Calculated properties

crystal & symmetry & system & theory & result \\
\hline
ZnAlON & No. 29 & hole transport & r2SCAN + SOC & maximum power factor per unit relaxation time (PF/τ) for Seebeck magnitudes ≥ 100 μV/K at 300 K 9.3 ×10¹⁰ W/(m K² s) \\
Rb$_{2}$Se$_{2}$ & No. 189 & - & r2SCAN+rVV10 & highest lattice vibrational frequency 272 cm⁻¹; arithmetic mean of the phonon frequencies 91 cm⁻¹; T$_{D}$ derived from the average phonon frequency 174 K; largest gap in the vibrational density of states (VDOS) 120 cm⁻¹; zero-point energy correction 16.9 meV per atom; isochoric specific heat capacity (298 K) 0.297 J/(g K) \\
dithulium trisulfide & No. 62 & - & DFT (r2SCAN) & electron DOS mass m$_{de}$ 0.45 m_e; effective density of states in the conduction band at 300 K 7.6e+18 per cm³; ΔE to next CB 0.92 eV; m$_{h}$* 0.73 m_e; density-of-states mass m$_{d}$* for holes 0.81 m_e; effective valence band density of states (300 K) 1.8e+19 per cm³ \\
YAu3Ga3 & P21/m & - & DFT (r2SCAN) & mean Bader atomic volume of yttrium 15.5 Å3; mean Bader atomic volume of gold 23.5 Å3; mean Bader atomic volume of gallium 15.4 Å3 \\